Computed values

Q: What does HSE06 give for Zr2AlN in #12?
A: The unit-cell volume (Z = 2) is 130.0 Å³.

Q: What does PET-OMat-S (machine-learned potential) give for LuAgTe2 in #164?
A: The unit cell volume (Z = 1) is 112.9 Å³.

Q: What does r2SCAN+rVV10 give for Cs3KTh2Te6 in #12?
A: The conventional cell volume (24 atoms) is 1041 Å³.

Task: estimate the r²SCAN result for La2CuSiN4 in #82.
Answer: unit cell volume 215.7 Å³ and number of formula units Z 2

Task: estimate the PBEsol result for BaMgOS in P63mc.
Answer: unit-cell volume 176.1 Å³ and number of atoms in the cell 8

Q: What does SevenNet-0 (machine-learned potential) give for Fe7Co3PdNi3 in P4mm?
A: The volume of the unit cell is 162.4 Å³, the number of formula units Z is 1 and the volume per atom is 11.60 Å³.

Task: estimate the r²SCAN result for KSr2Hf2TiON5 in #129.
Answer: volume of the unit cell (Z = 2) 385.4 Å³ and volume per atom 16.06 Å³

Task: estimate the r²SCAN result for MgHgZn2O4 in #121.
Answer: conventional cell volume 209.7 Å³ and number of formula units Z 2

Task: estimate the HSE06 result for HfSn2S6 in #162.
Answer: cell volume V (Z = 1) 241.5 Å³

Q: What does PBEsol give for Y2PtSi in #38?
A: The unit cell volume is 173.1 Å³, the number of formula units Z is 2 and the volume per atom is 21.64 Å³.

Q: What does r2SCAN+U give for Ag2Ru2O7 in #227?
A: The unit cell volume is 1030 Å³ and the number of formula units Z is 8.

Q: What does r2SCAN+D4 give for AuSbPBr in P3m1?
A: The unit cell volume (Z = 2) is 206.8 Å³.